{"formula": "C2I2F4", "sg": "P2_1/c, monoclinic", "xc": "r2SCAN+rVV10", "EFG tensor eigenvalue V_zz for C [×10²¹ V/m²]": 2.76, "quadrupole asymmetry parameter for carbon": 0.95, "EFG tensor eigenvalue V_zz for I [×10²¹ V/m²]": 119, "quadrupole asymmetry parameter for iodine": 0.07, "abs(C_Q) for I [MHz]": 1987, "highest I NQR frequency [MHz]": 596}